Simulation summary

We ran r²SCAN on Al1 As2 In3 P1 Sb1 (No. 8) and found that its m_h* (harmonic average over directions) is 0.136 m_0, its highest Γ-point phonon frequency of the simulation cell is 361.8 cm-1 and its ΔE_mix vs. Cmm2 In3AlAs2Sb2 and Cmm2 In3AlAs2P2 is 16.36 meV per atom. When sodium germanate (No. 36) is calculated with PBEsol+D3, the m_h* (harmonic average over directions) is 3.354 m_0. We ran r²SCAN on Al1 B7 P8 (No. 156) and found that its m_h* (harmonic average over directions) is 0.350 m_0, its highest Γ-point phonon frequency of the simulation cell is 775.2 cm-1 and its ΔE_mix vs. P63mc BP and P63mc AlP is 151.9 meV per atom. When MgCd3Se2Te2 (Amm2) is calculated with HLE16, the m_h* (harmonic average over directions) is 0.453 m_0. We ran r2SCAN+D3(BJ) on O8 Sc1 V2 Y1 (No. 82) (remark: doubtful) and found that its m_h* (harmonic average over directions) is 1.960 m_0. We ran mTASK on Hg2 Pb2 S1 Se3 (No. 156) and found that its m_h* (harmonic average over directions) is 0.324 m_0. We ran LDA on lanthanum bromide (No. 148) (on the lattice of YBr3) and found that its m_h* (harmonic average over directions) is 1.147 m_0, its polycrystalline shear modulus in the Voigt-Reuss-Hill approximation is 3.67 GPa, its VRH Young's modulus is 10.10 GPa, its C11 is 29.37 GPa and its C12 is 21.33 GPa. We ran r²SCAN on Ca2 Cd1 S3 (No. 71) (remark: doubtful) and found that its m_h* (harmonic average over directions) is 0.664 m_0. When LN-type zinc metastannate is calculated with BEEF-vdW (remark: doubtful), the m_h* (harmonic average over directions) is 2.841 m_0. When Al1 As2 Ga4 N3 (No. 1) is calculated with HSE06 (remark: doubtful), the m_h* (harmonic average over directions) is 1.359 m_0. We ran optB88-vdW on high-temperature La2WO6 (-2.25% biaxial strain in the (001) plane) and found that its m_h* (harmonic average over directions) is 2.585 m_0, its E(ε) − E(0) is 10.05 meV per atom and its average in-plane normal stress (+ tensile, − compressive) is -4.817 GPa. When Ag1 Hg1 Li1 S4 Si1 (No. 82) is calculated with mTASK, the m_h* (harmonic average over directions) is 1.363 m_0. We ran r2SCAN+D3(BJ) on carbon dioxide phase I (at 4 GPa) (remark: doubtful: two programs disagree under rVV10) and found that its m_h* (harmonic average over directions) is 3.268 m_0. We ran HISS on Mg3 O5 Sr2 (No. 71) (remark: doubtful) and found that its m_h* (harmonic average over directions) is 0.905 m_0. When Be1 K2 P2 Rb2 (No. 166) is calculated with PBEsol, the m_h* (harmonic average over directions) is 1.732 m_0, the polycrystalline shear modulus in the Voigt-Reuss-Hill approximation is 7.28 GPa, the VRH Young's modulus is 19.25 GPa, the C11 is 31.58 GPa, the C12 is 11.36 GPa and the C13 is 8.44 GPa. We ran r2SCAN+rVV10 on Ga1 In1 N3 Y1 (No. 44) (remark: doubtful) and found that its m_h* (harmonic average over directions) is 0.704 m_0.